Computed values

formula; space group; functional; result
orthorhombic Br4 Ca1 Pb1; Fdd2; optB86b-vdW; "unit cell volume (Z = 8) 1643 Å³; volume per atom 34.22 Å³"
BaIBr; Pnma; GGA-PBE; "unit cell volume 461.4 Å³; number of atoms in the cell 12; volume per atom 38.45 Å³"
AgAuRe2O8; I-4; GGA-PBEsol; "conventional cell volume (Z = 2) 326.1 Å³; volume per atom 13.59 Å³"
trigonal Ge2 S5 Sb2; P-3m1; r2SCAN+D4; "unit cell volume (9 atoms) 200.6 Å³; volume per atom 22.29 Å³"
orthorhombic S3 Sn2 Te1; Ima2; MACE-MPA-0 (machine-learned potential); "cell volume V 638.3 Å³; number of formula units Z 4; volume per atom 26.60 Å³"
monoclinic Ge3 S4 Se2 Sn3; C2/m; PET-MAD-S 1.6 (machine-learned potential); "cell volume V 564.1 Å³; number of atoms in the cell 24"
tetragonal Ce2 Mo1 O6; I-42m; rMS-RPBEl; cell volume (Z = 2) 291.1 Å³
tetragonal Fe1 Ni4; I4/m; MEAM (force field); "conventional cell volume 111.9 Å³; number of atoms in the cell 10"
monoclinic F4 Li2 Sn1; C2/m; r2SCAN+rVV10; "cell volume (14 atoms) 171.1 Å³; volume per atom 12.22 Å³"
RhRu2Sb3S3; Pc; GGA-PBE; "conventional cell volume 344.2 Å³; number of formula units Z 2"
rhombohedral B6 Ga1 Mn2; R-3m; WC; "volume of the unit cell (hexagonal axes) 221.4 Å³; number of atoms in the cell 27; volume per atom 8.201 Å³"
CsNa2Sb; Fm-3m; HSE06+D3; volume of the unit cell (16 atoms) 473.4 Å³
cubic Ba1 Cr1 O6 Sn1 Sr1; F-43m; MACE-MPA-0 (machine-learned potential); "unit cell volume 529.7 Å³; number of formula units Z 4"
orthorhombic Hf1 Si2 Ta1; Pmmm; GGA-PBEsol; "volume of the conventional unit cell 64.62 Å³; number of formula units Z 1"
orthorhombic Ba1 Cu3 O5 Sr1; Amm2; SevenNet-0 (machine-learned potential); unit cell volume (20 atoms) 291.0 Å³
rhombohedral Al4 Cd1 Sb4 Se1; R3m; PET-MAD-S 1.6+D3(BJ) (machine-learned potential); "volume of the unit cell (hexagonal axes) 866.9 Å³; number of formula units Z 3"
GeBi2Te4; I-4m2; GGA-PBEsol; "conventional cell volume 453.4 Å³; number of atoms in the cell 14"
MgAsTe; Pmn21; GGA-PBEsol; "conventional cell volume 146.9 Å³; number of atoms in the cell 6"
trigonal Bi2 K3 S6 Sc1; P-3m1; r2SCAN+rVV10; "unit cell volume (Z = 1) 304.7 Å³; volume per atom 25.39 Å³"
orthorhombic Al2 Cu1 Pt4 Zn1; Cmmm; HSE; volume of the conventional unit cell (16 atoms) 223.9 Å³
Cr; Im-3m; GGA-PBEsol; conventional cell volume (2 atoms) 22.24 Å³
orthorhombic La4 N4 Pd1 Pt1; Cmmm; PET-OMat-S (machine-learned potential); "cell volume V (20 atoms) 358.3 Å³; volume per atom 17.92 Å³"
tetragonal F2 K1; I4/mmm; MS1; "cell volume V (6 atoms) 103.3 Å³; volume per atom 17.21 Å³"
hexagonal Al1 N1 Nb1 Ti1; P-6m2; r²SCAN; "cell volume V 108.6 Å³; number of atoms in the cell 8; volume per atom 13.57 Å³"
monoclinic C2H12In2N2; P2_1/c; rVV10; "unit-cell volume 385.9 Å³; number of formula units Z 2"
monoclinic O6 Sb2 U1; C2/m; r2SCAN+rVV10; cell volume V (18 atoms) 264.1 Å³
monoclinic Al10 As1 In2 P7 Sb4; Cm; GGA-PBEsol; "unit cell volume 1163 Å³; number of formula units Z 2"
orthorhombic B1 Ba2 Ir1; Cmce; r²SCAN; "unit cell volume 957.8 Å³; number of atoms in the cell 32"
monoclinic ordered Ge0.25Si0.75O2; C2; GGA-PBEsol; "cell volume (24 atoms) 353.5 Å³; volume per atom 14.73 Å³"
Tl2Ba2CaCu2O8; I4/mmm; RPBE; "cell volume 479.1 Å³; number of formula units Z 2"
trigonal Pd1 S1 Se1; P3m1; r2SCAN+D3(BJ); unit cell volume (3 atoms) 55.16 Å³
trigonal O6 Tl2 W1; P321; r²SCAN; "unit-cell volume 720.4 Å³; number of atoms in the cell 54"